First-principles data

At the HSE level, amorphous La2Hf2O7 (remark: a learned potential made the glass) shows a theoretical gap with tail states of 5.33 eV. According to HSE, amorphous Si81La13Al6 oxynitride with 9% N (remark: a learned potential made the glass) has a theoretical gap with tail states of 5.036 eV. At the HSE level, amorphous Al–Si–Y–Sr–O (17.1 at.% Al, 16 at.% Si, 2.2 at.% Y, 1.9 at.% Sr and 62.8 at.% O) (remark: a learned potential made the glass) shows a theoretical gap with tail states of 5.274 eV. According to HSE, amorphous Si–Al–Sc–O–N (23.6 at.% Si, 13.2 at.% Al, 1.9 at.% Sc, 44.1 at.% O and 17.2 at.% N) (remark: a learned potential made the glass) has a theoretical gap with tail states of 4.598 eV.